Simulation summary

## γ-ZrH (space group P4_2/mmc), +0.8% isotropic strain within the (001) plane
r²SCAN results
elastic strain energy: 0.833 meV atom⁻¹
average in-plane stress (tensile positive): 1.423 GPa

## ScLiC (space group F-43m), uniaxial strain ∥ [111]: -2%
PET-OMat-S (machine-learned potential) results
elastic strain energy: 1.923 meV atom⁻¹
tension-positive uniaxial stress: -2.432 GPa

## PbSiGe6 (space group I-4), -2.25% biaxial (110) strain at constant perpendicular cell length
r²SCAN results
elastic strain energy: 14.00 meV atom⁻¹
average in-plane stress (tensile positive): -4.074 GPa

## ordered PbS0.4Se0.6 (space group I4/mmm), +3% isotropic strain within the (001) plane
AM05 results
elastic strain energy: 20.07 meV atom⁻¹
average in-plane stress (tensile positive): 3.598 GPa

## ordered Sc0.5Al0.5N (space group R3m), -3% isotropic strain within the (11-20) plane
r²SCAN results
elastic strain energy: 23.86 meV atom⁻¹
average in-plane stress (tensile positive): -9.861 GPa

## C6H8N10O10 (space group P-1), +0.5% isotropic strain within the (001) plane
PET-OMAD-S+D3(BJ) (machine-learned potential) results
elastic strain energy: 0.060 meV atom⁻¹
average in-plane stress (tensile positive): 0.207 GPa

## Sb2Se2Te (space group R3m), -3% uniaxial strain along [0001]
r2SCAN+D3(BJ) results
elastic strain energy: 2.743 meV atom⁻¹
tension-positive uniaxial stress: -1.043 GPa

## rock-salt BaO (space group Fm-3m), -0.5% isotropic strain within the (110) plane
GGA-PBEsol results
elastic strain energy: 0.494 meV atom⁻¹
average in-plane stress (tensile positive): -0.703 GPa

## eta-Sn4Au (space group Ccce), sheared by +1.5% between the [010] and [001] axes
MACE-MPA-0 (machine-learned potential) results
elastic strain energy: -0.088 meV atom⁻¹
shearing stress: -0.065 GPa

## In8Al2P8BiSb (space group Pm), +1% isotropic strain within the (010) plane
vdW-DF2 results
elastic strain energy: 1.699 meV atom⁻¹
average in-plane stress (tensile positive): 0.918 GPa

## dolomite-type Mg0.5Cd0.5CO3, uniaxial strain ∥ [11-20]: -4.5%
GGA-PBEsol results
elastic strain energy: 11.11 meV atom⁻¹
tension-positive uniaxial stress: -7.444 GPa

## BeCN2 (space group I-4m2), +4.5% biaxial strain in the (001) plane
GGA-PBEsol results
elastic strain energy: 18.82 meV atom⁻¹
average in-plane stress (tensile positive): 7.012 GPa

## tetragonal InAgSe2, uniaxial strain ∥ [110]: -1.5%
GAM results
elastic strain energy: 0.867 meV atom⁻¹
tension-positive uniaxial stress: -0.557 GPa

## Cu4TiTe4 (space group I-42m), +1.5% uniaxial strain along [110]
GGA-PBEsol results
elastic strain energy: 1.297 meV atom⁻¹
tension-positive uniaxial stress: 1.210 GPa

## Pt2MnSc (space group P4/mmm), -3.6% isotropic strain within the (001) plane
SevenNet-0 (machine-learned potential) results
elastic strain energy: 16.56 meV atom⁻¹
average in-plane stress (tensile positive): -5.377 GPa

## antiperovskite SnCa3O (space group Pm-3m), uniaxial strain ∥ [111]: +1.5%
GGA-PBEsol results
elastic strain energy: 1.780 meV atom⁻¹
tension-positive uniaxial stress: 1.825 GPa

## SnHf2S3Se3 (space group P3m1), +3% biaxial (0001) strain at constant perpendicular cell length
BEEF-vdW results
elastic strain energy: 18.05 meV atom⁻¹
average in-plane stress (tensile positive): 3.488 GPa

## ordered AlP0.5As0.5 (space group P-4m2), uniaxial strain ∥ [001]: +1.2%
r²SCAN results
elastic strain energy: 0.857 meV atom⁻¹
tension-positive uniaxial stress: 1.080 GPa

## ZrTi2N3 (space group I4/mmm), -2.25% uniaxial strain along [110]
r²SCAN results
remark: doubtful
elastic strain energy: 9.043 meV atom⁻¹

## Al4Pt2Co (space group R-3m), +2.4% biaxial (0001) strain at constant perpendicular cell length
MACE-MPA-0 (machine-learned potential) results
elastic strain energy: 18.68 meV atom⁻¹
average in-plane stress (tensile positive): 7.840 GPa

## GaMnGe (space group P4/nmm), +3.6% biaxial (001) strain at constant perpendicular cell length
CHGNet 0.3.0 (machine-learned potential) results
remark: doubtful: it relaxed to a cell whose proportions differ from the given one's by over 8%
elastic strain energy: 17.36 meV atom⁻¹
average in-plane stress (tensile positive): 4.533 GPa

## HfCu2Rb2S4 (space group C222), uniaxial strain ∥ [001]: +1.5%
r2SCAN-L results
elastic strain energy: 0.518 meV atom⁻¹
tension-positive uniaxial stress: 0.970 GPa

## Sn3Pb2Si3 (space group P3m1), +0.5% biaxial strain in the (10-10) plane
r²SCAN results
elastic strain energy: 0.521 meV atom⁻¹
average in-plane stress (tensile positive): 0.542 GPa

## In4Ni2Pt (space group R-3m), uniaxial strain ∥ [0001]: +3%
MACE-MPA-0 (machine-learned potential) results
elastic strain energy: 2.646 meV atom⁻¹
tension-positive uniaxial stress: 1.412 GPa

## Al2Ga5As5Sb2 (space group R3m), uniaxial strain ∥ [0001]: +4.5%
r²SCAN results
elastic strain energy: 18.51 meV atom⁻¹
tension-positive uniaxial stress: 5.356 GPa

## fluorite CeO2, sheared by +4.5% between the [001] and [110] axes
r2SCAN+D3(BJ) results
elastic strain energy: 4.854 meV atom⁻¹
shearing stress: 2.602 GPa

## LiCsGeF6 (space group P312), -1.5% isotropic strain within the (0001) plane
r2SCAN+rVV10 results
elastic strain energy: 1.340 meV atom⁻¹
average in-plane stress (tensile positive): -0.906 GPa

## ordered Sc0.6Al0.4N (space group R-3m), +1% isotropic strain within the (0001) plane
r2SCAN-L results
elastic strain energy: 2.971 meV atom⁻¹
average in-plane stress (tensile positive): 5.344 GPa

## B2 AlRu, -1.6% isotropic strain within the (110) plane
MACE-MPA-0 (machine-learned potential) results
elastic strain energy: 9.211 meV atom⁻¹
average in-plane stress (tensile positive): -7.036 GPa

## ordered FrTlI1.5Br0.5 (space group Pm), uniaxial strain ∥ [001]: +2%
GGA-PBEsol results
elastic strain energy: 0.548 meV atom⁻¹
tension-positive uniaxial stress: 0.187 GPa

## NbN (space group I4_1md), -1.2% isotropic strain within the (001) plane
r²SCAN results
elastic strain energy: 8.411 meV atom⁻¹
average in-plane stress (tensile positive): -10.23 GPa

## CuBS2 (space group I-42d), +1% isotropic strain within the (110) plane
LDA results
elastic strain energy: 2.238 meV atom⁻¹
average in-plane stress (tensile positive): 2.768 GPa